According to DFT-PBEsol, CsCoO2 (space group Fd-3m) (remark: doubtful) has a unit cell volume of 557.9 Å³ and a number of atoms in the cell of 32.